DFT results

* Ag4ZnPd3O8 (C2/m): r²SCAN nearest-neighbour bond length d(Pd–O) 2.03 Å, nearest-neighbour bond length d(Ag–O) 2.05 Å, nearest-neighbour bond length d(Zn–O) 2.11 Å
* Zr4O(10-14) slab (R-3): r2SCAN+rVV10 specific surface energy 2.2 J m-2
* TaNbRu2Sb2 (Pm): r2SCAN shifted to the HSE06 gap calculated absorption onset relative to the band gap 1.16 eV, direct absorption onset at α = 10 μm⁻¹ 2.41 eV, direct optical absorption coefficient α at λ = 589 nm 0.36 per μm, ideal PCE at 0.5 μm absorber thickness (direct transitions only) 8.8 %
* CaLaPt8B2 (P6/mmm): r²SCAN calculated density 14.87 g/cm3, energy relative to competing phases -25 meV per atom, cohesive energy (E_coh) 6.17 eV/atom, DOS at the Fermi level 0.30 per eV per atom
* trirutile-type MgBi2O6: HSE06 cell volume per atom 13 Å3/atom
* TiReFe4 (F-43m): PET-OMat-S (machine-learned potential) (remark: without LO-TO splitting) maximum zone-center phonon frequency (no LO-TO splitting) 379 1/cm
* Mg12Ag6Al (R-3): r²SCAN abs. cross section per particle volume (small sphere in water, 400–700 nm) 9.0 μm²/μm³, abs. cross section per particle volume (small sphere in water, 700–1350 nm) 2.1 μm²/μm³
* AgAu2Zn8 (Immm): r²SCAN bulk modulus 101 GPa
* ThPtIn (P-62m): r²SCAN Th 6d projected DOS at the Fermi level (states/eV per Th atom) 0.57, Th 5f projected DOS at the Fermi level (states/eV per Th atom) 0.15, Pt 5d projected DOS at the Fermi level (states/eV per Pt atom) 0.094, In 5s projected DOS at the Fermi level (states/eV per In atom) 0.015, In 5p projected DOS at the Fermi level (states/eV per In atom) 0.25
* CrFe4Ir (F-43m): r²SCAN size of the spin moment per chromium atom with spin-orbit interaction included 3.36 Bohr magnetons, size of the spin moment per iron atom with spin-orbit interaction included 2.69 Bohr magnetons, size of the spin moment per iridium atom with spin-orbit interaction included 0.50 Bohr magnetons, net spin magnetisation including spin-orbit coupling 7.37 μB per formula unit
* Er3CuSiS7 (P63): r²SCAN ab-plane effective electron mass 0.84 m_0, electron effective mass m_e* along the c direction 0.77 m_0
* CuHgSe2 (P21/c): r²SCAN shear modulus μ 14 GPa, Young modulus 38 GPa